La6CoSn2 (Amm2)
functional: DFT-r2SCAN
compression modulus: 45 GPa

Ga6 Os4 Si1 Zn1 (P2, #3), (13$\bar{1}$) surface
functional: DFT-r2SCAN
remark: may be polar
surface energy γ: 1.81 J/m²

manganese aluminum (I4$_1$/amd, #141)
functional: DFT-r2SCAN
Mn 3d contribution to N(E$_F$) in states per eV per Mn atom: 0.45
Al 3p contribution to N(E$_F$) in states per eV per Al atom: 0.20

GeSiO4 (P3121)
functional: DFT-r2SCAN
mass-specific heat capacity at room temperature: 0.588 J/(g K)